DFT results

compound  space group  theory  result
tetragonal Zr5RuAl4  P4/mmm, tetragonal  r2SCAN+D3(BJ)  density of states within about 0.2 eV of the Fermi level 0.673 states/eV per atom
tetragonal Sr2Pd5Cu2Bi  P4/mbm, tetragonal  r2SCAN  unscreened plasma energy of free electrons 2.70 eV; least unscreened plasma energy over polarisations 2.39 eV; lowest plasmon 8.64 eV; sunlight absorbed by an opaque piece 45 %; daylight through a 10 nm film 23 %; width of hyperbolic range 0.00 eV